Computed values

| Formula | Symmetry | Theory | Net magnetic moment [μB/formula unit] |
|---|---|---|---|
| In8CoCa2 | P4/mmm | r²SCAN | 0.00 |